Calculations on Sc6MnCu5 (Immm) with r2SCAN meta-GGA yield a Vzz at the Mn nucleus of -2.04 ×10²¹ V/m², an EFG asymmetry (Mn) of 0.77, an absolute value of the nuclear quadrupole coupling constant of manganese of 16.3 MHz and a highest zero-field quadrupole resonance frequency of the Mn nuclei of 4.48 MHz.

With r2SCAN meta-GGA, we obtain for SrLi4N2 (I41/amd, #141) (600 K) a median heat-carrier MFP of 6.2 nm, a median velocity of the phonons responsible for heat conduction of 3.3 km s⁻¹ and a median heat-carrier lifetime of 1.3 ps.

With r2SCAN+rVV10, we obtain for BeCaKCl5 (C2/c, #15) a nearest-neighbour Be–Cl distance of 2.04 Å, a nearest-neighbour Ca–Cl distance of 2.59 Å and a nearest-neighbour K–Cl distance of 2.96 Å.

Calculations on NaLi2Np3S6 (C2/m) with r2SCAN meta-GGA yield an effective density of states for holes at room temperature of 4.5e+19 per cm³, an energy separation to the next valence band of the same spin of 0.04 eV and a splitting between the highest spin-up and highest spin-down valence states of 2.45 eV.

Calculations on WSe3 (Pm-3m, #221) ((001)-plane biaxial strain: +2.4%) with SOGGA11 yield an atomic volume of 31.4 Å³/atom.

Calculations on a (010) slab of Cr2SiO4 (Fddd, #70) (top layer CrO2, then Si) with r2SCAN+U yield an E − E_VBM of occupied surface states of 0.59 eV, an energy of the lowest unoccupied surface state below the CBM of 0.36 eV and a half the trace of the surface stress tensor (tensile positive) of -0.2 N/m.

Calculations on scheelite VEuO4 with r2SCAN meta-GGA yield a Eu-projected mean phonon frequency of 127 1/cm, a V-projected mean phonon frequency of 401 1/cm and an O-projected mean phonon frequency of 424 1/cm.

With HSE06 hybrid DFT, we obtain for a random alloy of BaZr0.905Ti0.095O3 (Pm-3m) a calculated band gap Eg of 4.38 eV.

With r2SCAN+rVV10, we obtain for F-43m ThNiSn(110) on I-42d CuAlSe2(110) an ideal work of separation (W_sep) of 1.49 J/m2, a shortest interfacial contact distance of 2.30 Å and an interface dipole (ID) of -1.36 eV.

With r2SCAN meta-GGA, we obtain for Ca2Ge2Si (C2/m) a Bader volume averaged over Ca sites of 14.7 Å^3, a Bader volume averaged over Ge sites of 29.6 Å^3 and a Bader volume averaged over Si sites of 25.9 Å^3.

With r2SCAN meta-GGA, we obtain for Tl4K3Te4 (Immm, #71) an E_form of -0.70 eV/atom.

With r2SCAN meta-GGA, we obtain for SnAg4F10 (I4/m, #87) an avg. spin mag. moment per Ag (own + induced) of 0.50 μB.